With HSE06+D3, we obtain for CNH6F (R3m) a cell volume V (hexagonal axes, Z = 3) of 220.5 Å³.